Calculated properties

formula, symmetry, case, method, result
Ga4Ir3RuY2, P-4m2, "V_Ga⁰ defect (site 2 of 3), 30-atom cell", HSE06, mean density of states in a window of roughly ±0.4 eV centred on EF 0.400 states/eV per atom
Pd8TeSe, C2, -, HSE06, mean density of states in a window of roughly ±0.4 eV centred on EF 0.488 states/eV per atom
Co8TaW2Ti, P3m1, -, v2-sregTM, mean density of states in a window of roughly ±0.4 eV centred on EF 1.429 states/eV per atom; spin polarisation near the Fermi level -16.26 %; largest single-site spin moment (m_max) 1.379 Bohr magnetons
Al6PdCo5, Cmmm, +1.5% uniaxial strain along [010], MS-B86bl, mean density of states in a window of roughly ±0.4 eV centred on EF 0.375 states/eV per atom; spin polarisation near the Fermi level 49.83 %; largest single-site spin moment (m_max) 0.634 Bohr magnetons